First-principles data

We ran r²SCAN on CeY2In3 in P4/mmm (remark: doubtful) and found that its unit cell volume (Z = 1) is 163.1 Å³.
When LaTi₂Al₂₀ in No. 227 is calculated with HSE06+D3, the unit cell volume (Z = 8) is 3008 Å³ and the volume per atom is 16.35 Å³.
We ran r²SCAN+rVV10 on CsCuSiS₃ in No. 14 and found that its unit cell volume (24 atoms) is 639.6 Å³.
We ran r²SCAN+rVV10 on magnesium aluminum oxide spinel and found that its unit cell volume (56 atoms) is 524.2 Å³ and its volume per atom is 9.360 Å³.